Within DFT (r2SCAN), Va_O⁰ in LaAl₃(BO₃)₄ [R32] (site 18f at 0.03 0.22 0.2, O-rich) is found to have a formation energy of the unrelaxed defect of 7.05 eV and a net magnetic moment change Δμ of 0.0 μB.

Within r2SCAN+rVV10, a Ni(111) coating on Al₂O₃(011̄2) (corundum type) is found to have a film–substrate separation of 1.99 Å.

ilmenite-type TiSnO3 [R-3] was studied in r2SCAN+rVV10, where its stiffness coefficient c11 equals 187 GPa, its stiffness coefficient c12 equals 59.9 GPa, its stiffness coefficient c13 equals 10.9 GPa, its stiffness coefficient c33 equals 26.6 GPa, its stiffness coefficient c44 equals 13.7 GPa and its stiffness coefficient c14 equals 1.9 GPa.

TaRuPt₂ [I4/mmm] was studied in DFT (r2SCAN), where its electronic density of states at the Fermi level N(EF) equals 0.44 per eV per atom.

Within PET-OMat-S (machine-learned potential), VNi6Cd [P4/mmm] is found to have a frequency of the lowest Γ-point optical mode (negative values denote imaginary frequencies) of 106.2 cm^-1.

Ba₂Sn₃PbO₆ [P1] was studied in BEEF-vdW, where its cell volume per atom equals 22.6 Å^3/atom.

Within rVV10, ZrGe2S2Se4 [C2] (on the lattice of ZrHf2S2Se4) (remark: without LO-TO splitting) is found to have an ω_max(Γ) of 319 cm^-1.

GaAlAs2 [C2/m] (on the lattice of GaAlP2) was studied in DFT-PBEsol, where its computed energy band gap equals 0.00 eV.

A neutral S vacancy (site 7 of 7) in Mg4Zn4S7Se [Pm] (32-atom cell, from the pure elements) was studied in r2SCAN+D3(BJ) (remark: doubtful: it includes the strain energy of another functional's geometry), where its E_form equals 4.78 eV.

Within DFT (r2SCAN), Na₃PaF₈ (sodium octafluoroprotactinate(V)) [I4/mmm] is found to have a single-axis rms displacement u_rms (Na, 298 K) of 0.122 Å, a single-axis rms displacement u_rms (Pa, 298 K) of 0.082 Å and a single-axis rms displacement u_rms (F, 298 K) of 0.125 Å.

K₂Ac₂Ti₃O₁₀ [I4/mmm] was studied in hybrid DFT (HSE06), where its computed min. direct gap equals 3.59 eV, its computed E_gap with SO coupling equals 3.47 eV and its computed SOC-corrected minimum direct gap equals 3.47 eV.

Within DFT (r2SCAN), NaPF₆ (sodium hexafluorophosphate) [Fm3̄m] is found to have a stiffness coefficient c11 of 69.2 GPa, a stiffness coefficient c12 of 5.8 GPa and a stiffness coefficient c44 of 4.6 GPa.

Within DFT (r2SCAN), ScMnCu4 [F-43m] is found to have a magnetic moment of 0.74 μB per atom.

V4Mo2Ga3C3 [C2/c] was studied in DFT (r2SCAN), where its ρ × λ (worst axis) equals 34.7 ×10⁻¹⁶ Ω m².

LiAlSe₂ (lithium aluminum selenide) [Aem2] was studied in TASK, where its median energy of optical excitations equals 8.110 eV.

Within DFT (r2SCAN), Ca₂MgCu₄Ge₃ [P4̄m2] is found to have an electronic density of states at the Fermi level N(EF) of 0.39 per eV per atom.